First-principles data

crystal & symmetry & theory & remark & highest zone-center phonon frequency [cm-1] \\
\hline
TiO(SeO4) & C2/c, No. 15 & DFT (r2SCAN) & has imaginary modes; without LO-TO splitting & 1023 \\
α-BBO (BBO) & - & DFT (r2SCAN) & without LO-TO splitting & 1531 \\
InBr2I & P63/mmc, No. 194 & MACE-MPA-0 (machine-learned potential) & doubtful: it relaxed to a cell whose proportions differ from the given one's by over 8%; without LO-TO splitting & 200 \\
LaMgZn2 & Amm2, No. 38 & DFT (PBEsol) & without LO-TO splitting & 200 \\